Compound, Space group, System, Functional, Result
LaPdAsO, P4/nmm, -, r²SCAN, plasma frequency ω_p 3.91 eV; root-mean-square Fermi velocity 5.48 ×10⁵ m/s; ρλ 17.7 ×10⁻¹⁶ Ω m²; minimum plasma frequency 0.43 eV; ħω_p (max) 4.78 eV; ρ_0λ along the best axis 11.9 ×10⁻¹⁶ Ω m²
Ba2Pd6GaSi, C2/m, -, r²SCAN, calculated E_gap 0.00 eV
2H-YCuO2, P63/mmc, -3% biaxial strain in the (0001) plane, G0W0+BSE, E_b^exc of the direct-exciton ground state 0.792 eV; reflectance (589 nm) 18.58 %; real part of the complex refractive index at 589 nm 2.515
monoclinic Pt3Si, -, -, revTPSS, total magnetic moment per atom 0.00 μB per atom
lacunar spinel GaTa4Se8(111) slab, -, "Ta-terminated, with 3 Se beneath", r²SCAN, vacuum work function 3.30 eV
BeMg3Te4, I-42m, -, HSE06, calculated minimum vertical band gap 3.234 eV
CuInS2(110)/SrTa2O6(001) interface, -, -, r2SCAN+rVV10 with HSE06 band edges, valence band offset (CuInS2 relative to SrTa2O6) 2.26 eV; conduction band offset (CuInS2 relative to SrTa2O6) -1.36 eV
Ti2MoRh9, P4/mmm, -, r²SCAN, optical reflectivity R at 450 nm 73 %; optical reflectivity R at 550 nm 67 %; optical reflectivity R at 633 nm 67 %; optical reflectivity R at 650 nm 67 %
Cr5Ir6Si, Immm, -, r²SCAN, D(E_F) 0.44 per eV per atom
AgSeO3, -, "neutral oxygen vacancy (3-fold site) in a sheet, 20-atom cell", PBEsol, distance between the outermost atomic planes 5.598 angstrom; mean outward relaxation of the nearest neighbours around the defect -0.322 angstrom; maximum atomic displacement in the host lattice 1.666 angstrom
SrAu4Zn2, I4/mmm, -, r²SCAN, ΔE_f -0.47 eV per atom
KSnCl2F, P21/m, -, r2SCAN+rVV10, number of 3p electrons per potassium atom in filled states 6.0; occupied K 3p band center relative to the valence band maximum -12.08 eV; number of 5s electrons per tin atom in filled states 1.8; occupied Sn 5s band center relative to the valence band maximum -4.23 eV; number of 5p electrons per tin atom in filled states 1.1; occupied Sn 5p band center relative to the valence band maximum -3.34 eV